Li2Mg2O11Si4 (#2) was studied in r²SCAN+U, scaled to measurement, where its Mn²⁺ luminescence energy from r2SCAN+U equals 1.82 eV.
CaZr(AsO4)(PO4) (I-4m2) was studied in r²SCAN+U, scaled to measurement, where its Mn²⁺ luminescence energy from r2SCAN+U equals 2.54 eV.